Simulation summary

Q: What does r²SCAN+rVV10 with HSE06 band edges give for F-43m GaP(111)B on Fm-3m CeO2(111), fit 2?
A: The barrier height for holes going from the film to the substrate is 2.42 eV and the barrier height for electrons going from the substrate to the film is 1.15 eV.

Task: estimate the r²SCAN+rVV10 with HSE06 band edges result for a film of SrY2O4 (100) on BiPO4 (0001).
Answer: barrier height for holes going from the film to the substrate 0.634 eV and barrier height for electrons going from the substrate to the film 0.848 eV

Task: estimate the r²SCAN+rVV10 with HSE06 band edges result for a film of Te2SO7 (010) on AlF3 (10-11).
Answer: barrier height for holes going from the film to the substrate 2.88 eV and barrier height for electrons going from the substrate to the film -3.04 eV

Task: estimate the r²SCAN+rVV10 result for a film of MgGeP2 (110) on CdSiAs2 (110) (remark: not checked against measurements).
Answer: barrier height for holes going from the film to the substrate -0.56 eV and barrier height for electrons going from the substrate to the film 0.01 eV